At the DFT (r2SCAN) level, hexagonal PaSiB (space group P-6m2) shows a convex hull distance ΔE$_{hull}$ of 13 meV per atom, an E$_{coh}$ per atom of 6.34 eV atom⁻¹, an electronic DOS g(E$_{F}$) of 0.43 per eV per atom, an unrenormalised electronic heat capacity coefficient of 3.03 mJ/(mol K²), a ρ of 9.88 g/cm3 and a formation energy with SOC of -0.606 eV atom⁻¹. At the DFT (r2SCAN) level, orthorhombic Y$_{3}$Co$_{3}$In intermetallic (space group Cmcm) shows a convex hull distance ΔE$_{hull}$ of 100 meV per atom, an E$_{coh}$ per atom of 4.34 eV atom⁻¹, an electronic DOS g(E$_{F}$) of 0.64 per eV per atom, an unrenormalised electronic heat capacity coefficient of 10.64 mJ/(mol K²) and a ρ of 6.53 g/cm3.